DFT results

Fr2RbBiH3F3 (space group Fmm2, #42) by HSE12 -> directionally averaged hole effective mass (harmonic mean) 1.113 m_0, max. Γ phonon freq. (computed cell) 1400 1/cm
BaSr2S3 (space group Immm, #71) by r2SCAN+rVV10 -> square root of the per-axis mean-square displacement (MSD) of Ba at 298 K 0.093 Å, square root of the per-axis mean-square displacement (MSD) of Sr at 298 K 0.095 Å, square root of the per-axis mean-square displacement (MSD) of S at 298 K 0.098 Å
Rb4PbBr6 (space group R-3c, #167) by r2SCAN+rVV10 -> calculated band gap E_g 4.3 eV
a-HfLaOx (Hf:La = 93:7) by r2SCAN+rVV10 (remark: a learned potential made the glass; this method failed its lab check; its conductivities tend to be low) -> Allen-Feldman thermal conductivity at 100 K 0.427 W/mK, Allen-Feldman thermal conductivity at 150 K 0.583 W/mK, Allen-Feldman thermal conductivity at 200 K 0.702 W/mK, Allen-Feldman thermal conductivity at 250 K 0.788 W/mK, Allen-Feldman thermal conductivity at 400 K 0.927 W/mK, Allen-Feldman thermal conductivity at 500 K 0.970 W/mK
ordered Cd0.2Zn0.8Se (space group I-4m2, #119), Al_{Zn}, site multiplicity 4, Wyckoff letter e, coordinates 0 0 0.39 by DD-RSH-CAM -> transition level ε(0/1+) measured from the VBM 2.68 eV, transition level ε(0/1+) measured down from the CBM 0.02 eV
ZnF2·4H2O (space group Pca2_1, #29) by r2SCAN+rVV10 shifted to the HSE06 gap -> RI (long-wavelength limit) 1.45, ε_∞ 2.11, refractive index at 589 nm 1.46, birefringence Δn at long wavelengths 0.019, 589 nm birefringence 0.019, ν_d 95; vs measured: ZnF2(H2O)4 (phase not stated): refractive index 1.47 (at 589 nm, greatest principal value)
LaTaO4 (space group Cmc2_1, #36) by r2SCAN+rVV10 -> modulus of rigidity 73 GPa, Young's modulus 188 GPa
SnGe3O8 (space group Immm) by r2SCAN -> specific heat (300 K) 0.456 kJ/(kg K)
K3UTe4 (space group P2/c, #13) by r2SCAN+rVV10 -> unsigned on-site spin magnetic moment (U, w/ SOC) 1.52 μB
Pd5Cu6Zn (space group Immm, #71) by r2SCAN -> ρλ product along the least favorable axis 13.6 ×10⁻¹⁶ Ω m²
TiSnO4 (space group I41md), Cl on O's site, site 8b at 0 0.2 0.24 by r2SCAN with HSE06 band edges (remark: further charges may be stable) -> 300 K emission peak width (FWHM) for capture of a VBM hole by the 0 charge state 0.60 eV
Cu2ZnCl4 (space group I-42m, #121) by MACE-MPA-0+D3(BJ) (machine-learned potential) -> E_form -0.8 eV atom⁻¹
CoPdO2 delafossite by optB88-vdW -> effective isotropic shear modulus μ 87.5 GPa, orientation-averaged Young's modulus 230 GPa, ν_iso 0.317, elastic modulus C11 316 GPa, elastic modulus C12 122 GPa, elastic modulus C13 133 GPa
Ba2Au3Zn5 (space group Ibam, #72) by r2SCAN -> E_form -0.5 eV atom⁻¹
Ta3W2Mo3 (space group Pmmm, #47), under biaxial strain of +2% in the (001) plane by PBEsol -> reflectance (589 nm) 52.31 %, refractive index at 193 nm 1.028
ZrCu (space group P2_1/m, #11) by r2SCAN -> n(Zr 4d) per atom summed over filled states 3.2, DOS-weighted average of E − E_F over occupied Zr 4d states -1.80 eV, n(Cu 3d) per atom summed over filled states 9.6, DOS-weighted average of E − E_F over occupied Cu 3d states -3.59 eV